Calculated properties

When CuSiAsS (R3m) is calculated with PET-OMAD-S (machine-learned potential), the lowest Γ-point phonon frequency excluding acoustic modes (imaginary reported as negative) is 66.01 cm^-1, the average linear thermal expansion coefficient at room temperature is 7.569 10⁻⁶/K, the CTE perpendicular to c at room temperature is 4.996 10⁻⁶/K, the CTE ∥ c at room temperature is 12.72 10⁻⁶/K, the mode-averaged Grüneisen parameter at room temperature is 0.957 and the constant-pressure heat capacity at room temperature is 88.76 J/(mol K).
We ran r²SCAN on VSiP (C2/m) and found that its ΔE_hull is 121 meV atom⁻¹, its atomization energy per atom is 4.73 eV per atom, its density of states at the Fermi level is 0.19 per eV per atom, its bare electronic specific heat coefficient γ is 1.32 mJ/(mol K²) and its crystallographic density Dx is 4.97 g/cm³.
When LaIr2Al2 (I4/mmm) is calculated with r²SCAN, the ΔE_hull is 37 meV atom⁻¹, the atomization energy per atom is 6.00 eV per atom, the density of states at the Fermi level is 0.54 per eV per atom, the bare electronic specific heat coefficient γ is 6.30 mJ/(mol K²), the crystallographic density Dx is 10.14 g/cm³ and the ΔHf (incl. SOC) is -0.912 eV per atom.
We ran r²SCAN, harmonic on Ba3AlN3 (P6_3/m) and found that its first phonon band gap edge ratio from r2SCAN (upper/lower, 1 when there is no gap) is 1.15, its zero-point energy (r2SCAN) is 47.0 meV atom⁻¹ and its vibrational entropy S_vib at 298 K (r2SCAN) is 215.6 J/(mol K).
When Nb10Ge7 (P-31m) is calculated with r²SCAN, the ΔE_hull is 8 meV atom⁻¹, the atomization energy per atom is 5.90 eV per atom, the density of states at the Fermi level is 0.57 per eV per atom, the bare electronic specific heat coefficient γ is 23.0 mJ/(mol K²) and the crystallographic density Dx is 8.39 g/cm³.
We ran r²SCAN on Mg3PdAu4 (P4/mmm) and found that its ΔE_hull is 43 meV atom⁻¹, its atomization energy per atom is 3.39 eV per atom, its density of states at the Fermi level is 0.29 per eV per atom, its bare electronic specific heat coefficient γ is 5.60 mJ/(mol K²), its crystallographic density Dx is 11.83 g/cm³ and its ΔHf (incl. SOC) is -0.536 eV per atom.
We ran r²SCAN on Ni4PtCu4 (I4/mmm) and found that its ΔE_hull is 81 meV atom⁻¹, its atomization energy per atom is 4.42 eV per atom, its density of states at the Fermi level is 0.78 per eV per atom, its bare electronic specific heat coefficient γ is 16.56 mJ/(mol K²), its crystallographic density Dx is 10.99 g/cm³ and its ΔHf (incl. SOC) is 0.009 eV per atom.
When Mo2Zn (P-3m1) is calculated with r²SCAN, the ΔE_hull is 96 meV atom⁻¹, the atomization energy per atom is 4.18 eV per atom, the density of states at the Fermi level is 0.32 per eV per atom, the bare electronic specific heat coefficient γ is 2.28 mJ/(mol K²) and the crystallographic density Dx is 9.43 g/cm³.
Experimentally, MoC (phase not stated) has a Sommerfeld coefficient of 4.4 mJ/(mol K²) (nearly stoichiometric, composition closest to 1:1). When γ-molybdenum monocarbide (MoC) (P-6m2) is calculated with PBEsol+DMFT, the γ is 1.030 mJ/(mol K²).
We ran r²SCAN on Ta2VRh (Ama2) and found that its ΔE_hull is 34 meV atom⁻¹, its atomization energy per atom is 6.84 eV per atom, its density of states at the Fermi level is 0.46 per eV per atom, its bare electronic specific heat coefficient γ is 4.36 mJ/(mol K²), its crystallographic density Dx is 13.52 g/cm³ and its ΔHf (incl. SOC) is -0.336 eV per atom.
When Th2OsSi3 (Fmmm) is calculated with r²SCAN, the ΔE_hull is 0.0 meV atom⁻¹, the atomization energy per atom is 6.47 eV per atom, the density of states at the Fermi level is 0.52 per eV per atom, the bare electronic specific heat coefficient γ is 7.38 mJ/(mol K²), the crystallographic density Dx is 9.86 g/cm³ and the ΔHf (incl. SOC) is -0.807 eV per atom.
We ran r²SCAN on Fe5CoPt2 (I4/mmm) and found that its ΔE_hull is 55 meV atom⁻¹, its atomization energy per atom is 5.12 eV per atom, its density of states at the Fermi level is 0.59 per eV per atom, its bare electronic specific heat coefficient γ is 11.12 mJ/(mol K²), its crystallographic density Dx is 11.63 g/cm³ and its ΔHf (incl. SOC) is -0.188 eV per atom.
We ran r²SCAN on Ta4CrMn (P4/mmm) and found that its ΔE_hull is 41 meV atom⁻¹, its atomization energy per atom is 6.43 eV per atom, its density of states at the Fermi level is 0.63 per eV per atom, its bare electronic specific heat coefficient γ is 8.94 mJ/(mol K²), its crystallographic density Dx is 14.69 g/cm³ and its ΔHf (incl. SOC) is -0.019 eV per atom.
When NiAs-type NbS (P63/mmc) is calculated with PBEsol+DMFT, the γ is 3.544 mJ/(mol K²).
When K2MnCrN4 (C2) is calculated with r²SCAN, the ΔE_hull is 42 meV atom⁻¹, the atomization energy per atom is 3.89 eV per atom, the density of states at the Fermi level is 0.21 per eV per atom, the bare electronic specific heat coefficient γ is 3.84 mJ/(mol K²) and the crystallographic density Dx is 3.28 g/cm³.
When La2Hf2O5S2 (I4/mmm) is calculated with r²SCAN, the Cv (T = 50 K) is 44 J/(mol K), the Cv (T = 100 K) is 118 J/(mol K), the Cv (T = 200 K) is 197 J/(mol K), the Cv (T = 298 K) is 230 J/(mol K), the Cv (T = 600 K) is 261 J/(mol K) and the Cv (T = 1000 K) is 270 J/(mol K).
We ran r²SCAN on Ba3ZrNb2O9 (P-3m1) and found that its vibrational entropy at 50 K is 26 J/(mol K), its vibrational entropy at 100 K is 92 J/(mol K), its vibrational entropy at 200 K is 231 J/(mol K), its vibrational entropy at 298 K is 345 J/(mol K), its vibrational entropy at 600 K is 579 J/(mol K) and its vibrational entropy at 1000 K is 765 J/(mol K).
When Sr2Ca(BO3)2 (C2/m) is calculated with r²SCAN, the Cv (T = 50 K) is 34 J/(mol K), the Cv (T = 100 K) is 94 J/(mol K), the Cv (T = 200 K) is 156 J/(mol K), the Cv (T = 298 K) is 189 J/(mol K), the Cv (T = 600 K) is 239 J/(mol K) and the Cv (T = 1000 K) is 260 J/(mol K).
When Mn2PdN (R-3m) is calculated with r²SCAN, the ΔE_hull is 71 meV atom⁻¹, the atomization energy per atom is 4.33 eV per atom, the density of states at the Fermi level is 0.28 per eV per atom, the bare electronic specific heat coefficient γ is 2.60 mJ/(mol K²) and the crystallographic density Dx is 7.83 g/cm³.
We ran PBEsol+DMFT on mu-Ta7Ni6 and found that its γ is 34.09 mJ/(mol K²).
Experimentally, Ni3Al (Cu3Au type, Pm-3m) has a Sommerfeld coefficient of 26 mJ/(mol K²). Experimentally, Ni3Al (L1_2, Pm-3m) has a cohesive energy of 4.62 eV per atom. Experimentally, Ni3Al (Pm-3m) has a density of 7.5 g/cm³. When trinickel aluminide (Ni3Al) (Pmmn) is calculated with r²SCAN, the ΔE_hull is 46 meV atom⁻¹, the atomization energy per atom is 4.77 eV per atom, the density of states at the Fermi level is 0.87 per eV per atom, the bare electronic specific heat coefficient γ is 8.20 mJ/(mol K²) and the crystallographic density Dx is 7.66 g/cm³.
When WRh2 (Immm) (on the lattice of WCo2) is calculated with PBEsol+DMFT, the γ is 5.781 mJ/(mol K²).
When V6WGe (Pm-3) is calculated with r²SCAN, the ΔE_hull is 37 meV atom⁻¹, the atomization energy per atom is 5.17 eV per atom, the density of states at the Fermi level is 0.70 per eV per atom, the bare electronic specific heat coefficient γ is 13.12 mJ/(mol K²), the crystallographic density Dx is 8.51 g/cm³ and the ΔHf (incl. SOC) is -0.181 eV per atom.
We ran r²SCAN on BaRuZnP (P4/nmm) and found that its ΔE_hull is 102 meV atom⁻¹, its atomization energy per atom is 3.99 eV per atom, its density of states at the Fermi level is 0.45 per eV per atom, its bare electronic specific heat coefficient γ is 4.20 mJ/(mol K²) and its crystallographic density Dx is 5.81 g/cm³.
We ran r²SCAN on AgGa2Al (P3m1) and found that its ΔE_hull is 118 meV atom⁻¹, its atomization energy per atom is 2.94 eV per atom, its density of states at the Fermi level is 0.37 per eV per atom, its bare electronic specific heat coefficient γ is 3.52 mJ/(mol K²) and its crystallographic density Dx is 6.56 g/cm³.
We ran PET-OMAD, anharmonic (SCPH), on a structure that the potential relaxed and DFT didn't on Ti3N2 (R-3c) (temperature: 600) and found that its MLP-based SCPH phonon entropy Sph at 600 K is 152.5 J/(mol K), its dynamical stabilization temperature (SCPH, machine-learned potential) is 0.0 K and its anharmonicity score at 600 K for classical nuclei from SCPH with an ML potential is 0.20.
When Ba3Ag2Zn2P4 (P-3m1) is calculated with r²SCAN+rVV10, the ΔE_hull is 55 meV atom⁻¹, the atomization energy per atom is 3.60 eV per atom, the density of states at the Fermi level is 0.03 per eV per atom, the bare electronic specific heat coefficient γ is 0.8 mJ/(mol K²) and the crystallographic density Dx is 5.50 g/cm³.
When LaPd12Bi3 (P4/mmm) is calculated with r²SCAN, the ΔE_hull is 33 meV atom⁻¹, the atomization energy per atom is 4.11 eV per atom, the density of states at the Fermi level is 0.45 per eV per atom, the bare electronic specific heat coefficient γ is 16.8 mJ/(mol K²), the crystallographic density Dx is 12.07 g/cm³ and the ΔHf (incl. SOC) is -0.321 eV per atom.
When Ca2Zn2Ga (C2/m) is calculated with r²SCAN, the ΔE_hull is 23 meV atom⁻¹, the atomization energy per atom is 2.38 eV per atom, the density of states at the Fermi level is 0.53 per eV per atom, the bare electronic specific heat coefficient γ is 6.20 mJ/(mol K²) and the crystallographic density Dx is 4.07 g/cm³.
We ran r²SCAN on Ca2Pd4AgSn3 (P-4m2) and found that its ΔE_hull is 49 meV atom⁻¹, its atomization energy per atom is 3.95 eV per atom, its density of states at the Fermi level is 0.45 per eV per atom, its bare electronic specific heat coefficient γ is 10.5 mJ/(mol K²), its crystallographic density Dx is 7.41 g/cm³ and its ΔHf (incl. SOC) is -0.621 eV per atom.
In the lab, MnF3 (C2/c) shows a standard entropy of 97.1 J/(mol K) (298 K). When manganese trifluoride (MnF3) (C2/c) is calculated with r²SCAN+U, the vibrational entropy at 50 K is 6.0 J/(mol K), the vibrational entropy at 100 K is 23.6 J/(mol K), the vibrational entropy at 200 K is 61.2 J/(mol K), the vibrational entropy at 298 K is 91.6 J/(mol K), the vibrational entropy at 600 K is 154.4 J/(mol K) and the vibrational entropy at 1000 K is 203.6 J/(mol K).
We ran r²SCAN on BaCa3Rh (P6_3/mmc) and found that its ΔE_hull is 9 meV atom⁻¹, its atomization energy per atom is 2.98 eV per atom, its density of states at the Fermi level is 0.59 per eV per atom, its bare electronic specific heat coefficient γ is 6.95 mJ/(mol K²) and its crystallographic density Dx is 3.13 g/cm³.